Simulation summary

1. AgCuIn (I4mm, no. 107): GGA-PBEsol unit-cell parameter a 3.318 angstrom, cell length c 8.975 angstrom, density ρ 9.620 g/cm^3, mean nearest-neighbour distance 2.728 angstrom
2. MgZn2O3 (Cc, no. 9), (010)-oriented surface, terminated by Zn2O2 over MgZnO2, from the bulk band edges: r²SCAN E_vac − E_CBM 4.4 eV